formula  space group  functional  result
rhombohedral AsSn$_{4}$  R$\bar{3}$m  optB86b-vdW  unit cell volume (hexagonal axes) 406.4 Å³; number of atoms in the cell 15
tetragonal Au$_{4}$Hf  I4/m  DFT (r2SCAN)  cell volume 177.5 Å³; number of formula units Z 2; volume per atom 17.75 Å³
monoclinic CdMg$_{3}$Se$_{8}$Zn$_{4}$  Pm  DFT-PBE  conventional cell volume 409.8 Å³; number of formula units Z 1
rock salt NZr  -  DFT (r2SCAN)  unit-cell volume 96.58 Å³; number of atoms in the cell 8; volume per atom 12.07 Å³
rhombohedral Cu$_{3}$NiRhTa  R3m  r2SCAN+rVV10  cell volume (hexagonal axes, 18 atoms) 220.9 Å³
tetragonal CaGePd$_{2}$Si  I4mm  DFT (LDA)  cell volume V (Z = 2) 173.0 Å³
cubic IrMg  Pm$\bar{3}$m  DFT (r2SCAN)  volume of the conventional unit cell (Z = 1) 29.50 Å³
Ca3Y3ScMg22  R3m  DFT (r2SCAN)  conventional cell volume (hexagonal axes) 2246 Å³; number of atoms in the cell 87